According to r2SCAN, α-LiAlO2 (space group R-3m) has a net moment of 0.00 μB/formula unit.
At the PBE level, titanium monosilicide (space group P213) shows a M_tot of 0.00 μB per formula unit.
At the MS2 level, L12 ScPt3 (space group Pm-3m) shows a total spin moment per formula unit of 0.00 μB.
At the r2SCAN level, Mn1 S8 V4 (space group P63/mmc) shows a total magnetic moment of 0.00 μB/formula unit.
According to r2SCAN, Ir1 Lu1 Pt1 Si2 (space group P4/nmm) has a magnetic moment of 0.00 μB/formula unit.
According to r2SCAN+rVV10, Cd1 Mg2 Sb2 (space group Cm) has a magnetic moment of 0.00 μB per formula unit.
According to r2SCANh, L12 ScRh3 has a total spin moment of 0.00 μB/formula unit.
According to r2SCAN, K2BeSiO4 (space group I-4) has a magnetic moment per formula unit of 0.00 μB.
According to rVV10, hexagonal diiron phosphide has a magnetic moment of 2.91 μB/formula unit.
At the vdW-DF2 level, MgMn2Rh3 (space group P4/mmm) (remark: other calculations of this phase find no net moment) shows a net magnetic moment of 7.84 μB/formula unit.
At the r2SCAN level, Au1 Cr1 Te4 (space group P2/m) shows a magnetic moment per formula unit of 0.00 μB.
At the r2SCAN level, Pd4 Pr1 Te2 (space group P42/mnm) (remark: 4f moments left out) shows a M_tot of 0.00 μB per formula unit.
According to PBE, Cu1 Sn6 Ti8 V2 (space group P-31m) (remark: another spin order may be lower) has a magnetic moment of 2.50 μB per formula unit.
At the r2SCAN+rVV10 level, F6 Hg2 In1 Nb1 (space group P3) shows a magnetic moment per formula unit of 0.00 μB.
At the r2SCAN level, Al1 Te4 V1 (space group P-6m2) (remark: another spin order may be lower) shows a magnetic moment of 1.05 μB/formula unit.
At the r2SCAN level, IrAl2Si (space group P63/mmc) shows a net moment of 0.00 μB/formula unit.
At the r2SCAN level, Cs1 F5 Rb4 (space group I4/m) shows a total magnetic moment per formula unit of 0.00 μB.
At the r2SCAN+rVV10 level, TiGeO3 (space group R-3) shows a net magnetic moment of 0.00 μB per formula unit.
At the r2SCAN level, SrW5Ge3 (space group C2/c) shows a net magnetic moment of 0.00 μB/formula unit.
According to HSE06, Ge1 O6 Si2 (space group C2) has a net moment of 0.00 μB/formula unit.
According to r2SCAN, KV10S4 (space group P4/mmm) has a magnetic moment of 0.00 μB/formula unit.
According to vdW-DF-cx, Au5 Pt4 (space group I4/mmm) has a magnetic moment of 0.00 μB/formula unit.
According to r2SCAN+U, Cr1 Na2 O4 Rb1 (space group I-42m) has a total magnetic moment per formula unit of 0.00 μB.
At the r2SCAN level, As2 Sn1 Tl1 (space group P3m1) shows a net magnetic moment of 0.00 μB per formula unit.
At the r2SCAN level, Au2 Si1 Ti1 (space group Pnma) shows a magnetic moment of 0.00 μB per formula unit.
At the r2SCAN level, Dy2Se3 (space group Fddd) (remark: 4f moments left out) shows a total magnetic moment of 0.00 μB/formula unit.
According to r2SCAN+rVV10, beta-magnesium pyrophosphate has a net moment of 0.00 μB/formula unit.
According to r2SCAN, K2NiB2S5 (space group P2/c) has a total spin moment of 0.00 μB per formula unit.
At the r2SCAN level, Cu3Sn (space group P63/mmc) shows a total magnetic moment per formula unit of 0.00 μB.
According to PBEsol+SOC, Fe1 La1 Mn1 Si2 (space group I-4m2) (remark: other calculations of this phase find no net moment) has a total magnetic moment of 2.76 μB/formula unit.
At the r2SCAN+U level, Ba2 Ce1 N2 (space group R-3m) shows a total spin moment of 0.00 μB per formula unit.
At the r2SCAN level, N5 Nb1 Ti4 (space group I4/m) shows a magnetic moment per formula unit of 0.00 μB.